{"compound": "Pt", "space_group": "Fm-3m, #225", "method": "DFT (r2SCAN)", "relative spread of SC gap values [%]": 66, "London penetration depth λ_L [nm]": 28, "SC coherence length (ξ) [nm]": 240, "phonon-enhanced Sommerfeld coefficient [mJ/(K² mol of formula units)]": 7.7, "N(E_F) for both spins [per eV per atom]": 2.02, "Drude plasma frequency [eV]": 8.9, "lab value": "Sommerfeld coefficient = 6.55 mJ/(mol K²), plasma energy = 5.1 eV"}